Within r2SCAN+rVV10, InTaS₄ [P2/m] is found to have a cell volume of 132.6 Å³, a number of formula units Z of 1 and a volume per atom of 22.10 Å³.

Within DFT (PBE), SrSnHf₂O₆ [P4/mmm] is found to have a unit cell volume of 141.6 Å³ and a number of atoms in the cell of 10.

SnGe₃Si₆ [R3m] was studied in DFT (PBEsol), where its unit cell volume (hexagonal axes) equals 663.1 Å³ and its number of formula units Z equals 3.

Within r2SCANh, Mg₇Hg₈AlO₁₆ [C2/m] is found to have a unit cell volume (Z = 2) of 825.6 Å³.

SrCe(AsO4)2 [I-4] was studied in DFT (r2SCAN), where its cell volume equals 304.1 Å³, its number of formula units Z equals 2 and its volume per atom equals 12.67 Å³.

Na2MgC4 [P42/nmc] was studied in DFT (r2SCAN), where its unit cell volume (Z = 2) equals 244.0 Å³.

KSrBi [Pnma] was studied in r2SCAN+rVV10, where its unit cell volume (Z = 4) equals 492.4 Å³.

Ba2Nd2Fe4O11 [Cmmm] was studied in PBE+U, where its conventional cell volume equals 498.6 Å³, its number of formula units Z equals 2 and its volume per atom equals 13.12 Å³.